Within a hydrogen-like model (on r2SCAN's band mass), Li vacancy in 2H-LiTaS2 (space group P63/mmc) (remark: a hydrogen-like estimate) is found to have a defect's acceptor level, above the valence-band top of 0.04 eV and a defect's deepest level, from the nearer band edge of 0.04 eV.
Arsenic on the selenium site (AsSe) in orthorhombic ZnSe2O5 (space group Pbcn) was studied in r2SCAN+rVV10, against HSE06's band edges, where its defect's acceptor level, above the valence-band top equals 1.59 eV and its defect's deepest level, from the nearer band edge equals 1.59 eV.
Zn on Ga's site in CuBe2GaS4 (space group I-42m) was studied in r2SCAN, against HSE06's band edges, where its defect's acceptor level, above the valence-band top equals 0.49 eV and its defect's deepest level, from the nearer band edge equals 0.49 eV.
Zinc on the indium site (ZnIn) in cubic InAl3Sb4 (space group P-43m) was studied in a hydrogen-like model (on r2SCAN+rVV10's band mass) (remark: a hydrogen-like estimate), where its defect's acceptor level, above the valence-band top equals 0.05 eV and its defect's deepest level, from the nearer band edge equals 0.05 eV.
P on S's site in Cu4TiS4 (space group I-42m) was studied in r2SCAN, against HSE06's band edges, where its defect's acceptor level, above the valence-band top equals 0.36 eV, its defect's deepest level, from the nearer band edge equals 0.36 eV, its peak energy of the acceptor's emission equals 1.98 eV and its defect's classical barrier to capture equals 17.34 eV.
Li on Hg's site in HgI2 (space group Ibam) was studied in r2SCAN+rVV10, against HSE06's band edges, where its defect's acceptor level, above the valence-band top equals 0.89 eV and its defect's deepest level, from the nearer band edge equals 0.89 eV.
Interstitial hydrogen (H_i) in cubic Cd3GeTe4 (space group P-43m) was studied in r2SCAN, against HSE06's band edges, where its defect's acceptor level, above the valence-band top equals 0.45 eV, its defect's deepest level, from the nearer band edge equals 0.45 eV and its formation energy of interstitial H⁺ at the valence-band top, from H2 gas equals 1.17 eV.
Within r2SCAN, against HSE06's band edges, interstitial fluorine (F_i) in monoclinic SnSi2O6 (space group C2/c) is found to have a defect's acceptor level, above the valence-band top of 2.65 eV and a defect's deepest level, from the nearer band edge of 2.61 eV.
Indium on the tin site (InSn) in rhombohedral BaSnF6 (space group R-3) was studied in r2SCAN, against HSE06's band edges, where its defect's acceptor level, above the valence-band top equals 2.97 eV and its defect's deepest level, from the nearer band edge equals 2.97 eV.